Computed values

Mg$_3$Zn$_4$Ga$_2$ (space group C2/m) was studied in DFT (r2SCAN), where its shear modulus μ equals 26.9 GPa, its E-modulus equals 70.8 GPa, its Poisson's ratio ν equals 0.32, its mass density equals 5.10 g cm⁻³, its bulk modulus (K) equals 61.7 GPa and its A$_U$ equals 2.5.
NaAuI$_6$ (space group P$\bar{1}$) was studied in r2SCAN+rVV10, where its C24 equals 0.7 GPa, its C25 equals -2.1 GPa, its C26 equals 1.4 GPa, its C34 equals 2.9 GPa, its C35 equals -1.3 GPa and its C36 equals 0.9 GPa.